{"formula": "NaCeNiF6", "sg": "P-31c", "xc": "r2SCAN+U", "distance to the next conduction band of its spin [eV]": 0.00, "hole density of states mass [m_e]": 41, "effective density of valence states at 300 K [per cm³]": 6.7e+21, "distance to the next valence band of its spin [eV]": 2.95}
{"formula": "monoclinic Gd2SeCl4", "sg": "C2/c, monoclinic", "xc": "r²SCAN", "distance to the next conduction band of its spin [eV]": 0.00, "hole mass [m_e]": 1.5, "hole density of states mass [m_e]": 5.8, "effective density of valence states at 300 K [per cm³]": 3.5e+20, "distance to the next valence band of its spin [eV]": 0.14}